DFT results

When cubic magnesium stannide is calculated with r²SCANh, the formation enthalpy is -0.28 eV/atom. As measured, it has a formation enthalpy of -76.57 kJ/mol (antifluorite, 300 K). When CoPd3Ge4 [Pm] is calculated with r²SCAN, the elastic stiffness constant C46 is -8.0 GPa. When dititanium carbide [No. 136] is calculated with MS-B86bl, the cell volume per atom is 13.3 Å³/atom. We ran GW (G0W0@r²SCAN) on Ga₆AlN₇ [No. 119] and found that its calculated E_g is 3.27 eV. We ran r²SCAN on a neutral Sn vacancy defect (v_Sn) in Ruddlesden-Popper barium orthostannate [No. 139] (Sn-rich limit) and found that its defect formation enthalpy ΔH_f is 9.98 eV. When magnesium selenide [No. 136] (+1.12% shear deformation between [001] and [110]) is calculated with PBEsol+D3, the calculated E_g is 2.64 eV. When unstrained MgSe (zinc blende, F-43m) is measured, the band gap is 4.05 eV (300 K). When Ta₃Mn₄Al [No. 123] is calculated with r²SCAN + spin-orbit coupling, the magnetocrystalline anisotropy coefficient is -4.08 MJ/m³, the magnetocrystalline energy is -1.5 meV per magnetic atom and the spin contribution to the magnetization is 0.57 T. We ran r²SCAN+rVV10 with HSE06 band edges on a F self-interstitial (Fᵢ) in PNF₂ [No. 36] (at the allowed chemical potentials that minimize its formation energy) and found that its charge-state 0 formation energy (E_F at the VB maximum) is 2.36 eV and its charge-state -1 formation energy (E_F at the VB maximum) is 5.69 eV. We ran r²SCAN on yttrium borate [No. 63] and found that its root-mean-square displacement of Y along one axis at 0 K is 0.034 Å, its root-mean-square displacement of B along one axis at 0 K is 0.049 Å and its root-mean-square displacement of O along one axis at 0 K is 0.052 Å. When rock-salt barium polonide (temperature: 300) is calculated with Boltzmann equation in r²SCAN, the κ_l,avg at T = 300 K (r²SCAN) is 5.58 W m⁻¹ K⁻¹, the minimum over directions of the lattice thermal conductivity κ_l at 300 K from r2SCAN Boltzmann transport is 5.58 W m⁻¹ K⁻¹, the ratio of maximum to minimum directional lattice thermal conductivity at 300 K from the Boltzmann transport equation with the r2SCAN functional is 1.00, the mean fractional phonon linewidth at T = 300 K from r²SCAN Boltzmann transport calculations is 1.10 % and the proportion of κ_L due to wave-like phonon tunnelling at 300 K (Boltzmann equation, r2SCAN) is 1.00 %. When LiHfAl6 [P4/mmm] is calculated with r²SCAN, the EFG V_zz (Li) is 0.07 ×10²¹ V/m², the EFG asymmetry parameter η at the Li site is 0.00, the magnitude of e²qQ/h at the Li site is 0.069 MHz, the frequency of the uppermost Li NQR line is 0.035 MHz, the EFG V_zz (Hf) is -5.01 ×10²¹ V/m² and the EFG asymmetry parameter η at the Hf site is 0.00. We ran rev-vdW-DF2 on Ge substituting for Al in Ca2Al2Se5 [P-3m1] (1 in 8) and found that its ΔE_sub is 2.01 eV. When Y₄InSe₃ [No. 65] is calculated with r²SCAN+rVV10, the shortest Y–Se bond length is 2.89 Å and the shortest Y–In bond length is 2.94 Å. We ran HSE on C₁₅H₁₅ClO₆ [No. 4] and found that its calculated direct gap E_g^dir is 5.30 eV and its calculated band gap in the presence of spin-orbit coupling is 5.29 eV. We ran r²SCAN+D3(BJ) on cinnabar (HgS) [P3221] (remark: doubtful: two programs disagree under rev-vdW-DF2) and found that its calculated minimum vertical band gap is 1.724 eV. In the lab, it shows a band gap of 2.0 eV (α (cinnabar, hexagonal)). When CsTl₂SrCl₅ [No. 71] is calculated with r²SCAN shifted to the HSE06 gap + spin-orbit coupling, the optical absorption edge at 1 μm⁻¹ (direct transitions only) is 4.65 eV, the calculated absorption onset relative to the band gap is 0.01 eV, the optical absorption edge at 10 μm⁻¹ (direct transitions only) is 4.89 eV, the optical absorption coefficient for vertical transitions at a wavelength of 589 nm is 0.00 per μm and the ideal PCE at 0.5 μm absorber thickness (direct transitions only) is 0.0 %.